Task: estimate the r2SCAN+rVV10 result for C8H8N4S (P-1).
Answer: single-crystal elastic constant C45 -1.4 GPa, single-crystal elastic constant C46 1.8 GPa and single-crystal elastic constant C56 -2.0 GPa

Task: estimate the r2SCAN meta-GGA result for Chevrel-phase SnMo6Se8.
Answer: single-crystal elastic constant C15 -0.2 GPa

Task: estimate the r2SCAN+rVV10 result for La6As2PTe3 (C2/m).
Answer: single-crystal elastic constant C44 68.9 GPa, single-crystal elastic constant C55 31.5 GPa, single-crystal elastic constant C66 26.0 GPa, single-crystal elastic constant C15 20.3 GPa, single-crystal elastic constant C25 -11.6 GPa and single-crystal elastic constant C35 -9.2 GPa

Q: What does r2SCAN meta-GGA give for V2GaSn2 intermetallic (Cmce)?
A: The single-crystal elastic constant C11 is 174 GPa, the single-crystal elastic constant C12 is 42.9 GPa, the single-crystal elastic constant C13 is 62.8 GPa, the single-crystal elastic constant C22 is 215 GPa, the single-crystal elastic constant C23 is 52.1 GPa and the single-crystal elastic constant C33 is 203 GPa.

Q: What does r2SCAN+rVV10 give for Y6Bi3Sb2Te (C2/m)?
A: The single-crystal elastic constant C46 is -9.2 GPa.

Task: estimate the r2SCAN meta-GGA result for strontium zirconium fluoride (Sr2ZrF8) (C2/m).
Answer: single-crystal elastic constant C44 37.4 GPa, single-crystal elastic constant C55 37.4 GPa, single-crystal elastic constant C66 59.9 GPa, single-crystal elastic constant C15 -27.2 GPa, single-crystal elastic constant C25 8.5 GPa and single-crystal elastic constant C35 3.9 GPa

Task: estimate the r2SCAN+rVV10 result for As2Te2S (P-1).
Answer: single-crystal elastic constant C44 8.0 GPa, single-crystal elastic constant C55 12.6 GPa, single-crystal elastic constant C66 7.8 GPa, single-crystal elastic constant C14 -0.3 GPa, single-crystal elastic constant C15 1.2 GPa and single-crystal elastic constant C16 5.1 GPa

Q: What does r2SCAN meta-GGA give for zirconium iridium silicide (ZrIrSi) (Pnma)?
A: The single-crystal elastic constant C11 is 350 GPa, the single-crystal elastic constant C12 is 142 GPa, the single-crystal elastic constant C13 is 139 GPa, the single-crystal elastic constant C22 is 336 GPa, the single-crystal elastic constant C23 is 158 GPa and the single-crystal elastic constant C33 is 379 GPa.

Q: What does r2SCAN+rVV10 give for Rb2USe3S (Immm)?
A: The single-crystal elastic constant C11 is 94.9 GPa, the single-crystal elastic constant C12 is 11.5 GPa, the single-crystal elastic constant C13 is 13.2 GPa, the single-crystal elastic constant C22 is 93.9 GPa, the single-crystal elastic constant C23 is 9.8 GPa and the single-crystal elastic constant C33 is 46.2 GPa.

Q: What does r2SCAN meta-GGA give for Ag8Zn2In intermetallic (C2/m)?
A: The single-crystal elastic constant C44 is 47.2 GPa, the single-crystal elastic constant C55 is 15.4 GPa, the single-crystal elastic constant C66 is 49.1 GPa, the single-crystal elastic constant C15 is -10.2 GPa, the single-crystal elastic constant C25 is 1.1 GPa and the single-crystal elastic constant C35 is 7.7 GPa.

Q: What does r2SCAN meta-GGA give for strontium rhodium titanium oxide (Sr3RhTiO7) (I4mm)?
A: The single-crystal elastic constant C11 is 278 GPa, the single-crystal elastic constant C12 is 106 GPa, the single-crystal elastic constant C13 is 84.1 GPa, the single-crystal elastic constant C33 is 274 GPa, the single-crystal elastic constant C44 is 74.5 GPa and the single-crystal elastic constant C66 is 83.9 GPa.

Q: What does r2SCAN meta-GGA give for Ti4PdCu intermetallic (Cmmm)?
A: The single-crystal elastic constant C11 is 189 GPa, the single-crystal elastic constant C12 is 130 GPa, the single-crystal elastic constant C13 is 104 GPa, the single-crystal elastic constant C22 is 173 GPa, the single-crystal elastic constant C23 is 130 GPa and the single-crystal elastic constant C33 is 187 GPa.